DFT (PBEsol) predicts that Mg3CdF8 (Cmmm) has a unit cell volume of 287.3 Å³ and a number of atoms in the cell of 24.
DFT (PBEsol) predicts that B-Ta$_{2}$O$_{5}$ (C2/c, #15) has a unit cell volume (Z = 4) of 336.0 Å³.
PBE+U gives V$_{2}$NiCaO$_{7}$ (Pmmn, #59) a unit cell volume (22 atoms) of 288.2 Å³.
r2SCAN0 predicts that barite-type CrBaO$_{4}$ has a unit cell volume (24 atoms) of 364.8 Å³.
DFT (r2SCAN) predicts that Ba$_{3}$SiO$_{5}$ (I4/mcm, #140) has a unit cell volume (36 atoms) of 600.8 Å³.
hybrid DFT (HSE06) predicts that C4H7I2NTe2 (Cc) has a unit cell volume (Z = 4) of 1216 Å³.
DFT (r2SCAN) predicts that SrLaZn4 (P6/mmm) has a unit cell volume (Z = 1) of 143.6 Å³.
r2SCAN+rVV10 predicts that GaCa$_{2}$Si$_{3}$ (P3m1, #156) has a unit cell volume of 124.0 Å³ and a number of atoms in the cell of 6.
DFT (LDA) predicts that PtTi$_{3}$ (Pm$\bar{3}$n, #223) has a unit cell volume (8 atoms) of 120.0 Å³ and a volume per atom of 15.00 Å³.
optB88-vdW gives CuCl (Fm-3m) a unit cell volume (8 atoms) of 136.1 Å³.
r2SCAN+D3(BJ) predicts that HfSe2I2 (P-1) has a unit cell volume of 320.0 Å³ and a number of atoms in the cell of 10.
DFT (r2SCAN) predicts that ordered Ga$_{0.5}$Al$_{0.5}$Sb (Pca2$_{1}$, #29) has a unit cell volume of 428.0 Å³ and a number of atoms in the cell of 16.
DFT (r2SCAN) gives Mn (P6$_{3}$/mmc, #194) a unit cell volume (6 atoms) of 62.63 Å³.
PET-OMat-S (machine-learned potential) predicts that Cd2O10P2U (C2/m) has a unit cell volume of 447.3 Å³, a number of formula units Z of 2 and a volume per atom of 14.91 Å³.
r2SCAN+U predicts that BeGeN$_{2}$ (Pna2$_{1}$, #33) has a unit cell volume of 147.0 Å³ and a number of atoms in the cell of 16.
DFT (r2SCAN) gives Y$_{2}$O (I4$_{1}$/amd, #141) a unit cell volume (12 atoms) of 241.3 Å³.